First-principles data

Within DFT (r2SCAN), Rh2CrSn in I4/mmm (remark: metallic, and in good metals electrons carry most of the heat) is found to have a Wiedemann–Franz estimate of the electron thermal conductivity in PBEsol at room temperature of 13 W m-1 K-1, a Pugh's ductility index (B/G) of 2.02, a longitudinal elastic wave velocity (vl) of 5.50 km/s, a S-wave velocity VS of 3.01 km/s, a Debye-averaged speed of sound of 3.35 km/s, a θ_Debye of 403 K and an amorphous limit of the lattice thermal conductivity of 1.0 W m-1 K-1.
Cu2MgIn2S5 in Cm was studied in r2SCAN with spin–orbit coupling (remark: The undoped crystal's own electrons and holes change the coefficient by 10 μV/K or more up to 10¹⁹ per cm³ at 600 K and up to 10¹⁹ at 900 K, and the second set's often at heavier doping and lower temperature too. Those values, of which some even have their sign reversed, hang on the gap, and on giving electrons and holes the same relaxation time. r2SCAN usually makes a gap too narrow), where its intrinsic Seebeck coefficient along the least conductive principal axis at room temperature equals -720 μV K⁻¹, its intrinsic Seebeck coefficient along the least conductive principal axis at 600 K equals -393 μV K⁻¹ and its intrinsic Seebeck coefficient along the least conductive principal axis at 900 K equals -287 μV K⁻¹.